Calculated properties

1. La<sub>2</sub>Ta<sub>3</sub>Ge<sub>4</sub> in P2<sub>1</sub>/c: r2SCAN meta-GGA cell volume per atom 20.1 Å³ per atom
2. TaNb<sub>2</sub>Rh in P4<sub>2</sub>/mmc: r2SCAN meta-GGA formation energy -0.33 eV/atom
3. NaZn(CO3)2 in R-3: r2SCAN meta-GGA site-projected magnetic moment of Zn 0.06 Bohr magnetons, site-projected magnetic moment of O 0.10 Bohr magnetons
4. δ-tungstic oxide: r2SCAN meta-GGA C44 53.3 GPa, C55 53.9 GPa, C66 58.2 GPa, C14 23.5 GPa, C15 11.6 GPa, C16 9.3 GPa